{"formula": "MnAu6In", "sg": "C2/m", "xc": "DFT (r2SCAN)", "electrons per atom (filled shells, In 5p)": 2.5, "band centre from the Fermi level (filled shells, In 5p) [eV]": -4.23}
{"formula": "Ag(001)/Y2O3(110) interface", "xc": "r²SCAN+rVV10", "remark": "this method failed a lab check: a work of adhesion's change between two substrates", "work of separation [J/m²]": 0.91, "work of adhesion (at most twice the metal's surface energy) [J/m²]": 0.91, "contact angle [degrees]": 107}
{"formula": "Y6UO12", "sg": "R-3", "case": "600 K", "xc": "DFT (r2SCAN)", "lattice thermal conductivity [W/(m K)]": 2.7, "isotopically pure lattice thermal conductivity [W/(m K)]": 2.7, "lattice thermal conductivity in 100 nm grains [W/(m K)]": 2.2, "lattice thermal diffusivity [mm²/s]": 0.96, "isochoric heat capacity [MJ/(m³ K)]": 2.77, "heat capacity weighted anharmonic linewidth percent of frequency": 4.6}
{"formula": "rhombohedral aluminium carbide", "sg": "R-3m", "case": "Ni-for-Al substitution, 6c site (0, 0, 0.29)", "xc": "r²SCAN with HSE06 band edges", "transition level above valence band (0/-1) [eV]": 0.68, "transition level below conduction band (0/-1) [eV]": 1.48, "transition level above valence band (-1/-2) [eV]": 1.45, "transition level below conduction band (-1/-2) [eV]": 0.70, "transition level above valence band (-2/-3) [eV]": 2.14, "transition level below conduction band (-2/-3) [eV]": 0.02}